First-principles data

Crystal	Symmetry	Functional	Result
rhombohedral trinickel diselenide	-	r²SCAN	conventional cell volume (hexagonal axes, 15 atoms) 222.9 Å³
tetragonal TiAuZn2	P4/mmm, tetragonal	r²SCAN	conventional cell volume (Z = 1) 62.27 Å³; volume per atom 15.57 Å³
WReS2Te2	P-6m2	DFT-LDA	conventional cell volume (Z = 1) 123.4 Å³
CdHgZn2S4	C2	HSE	conventional cell volume 362.4 Å³; number of atoms in the cell 16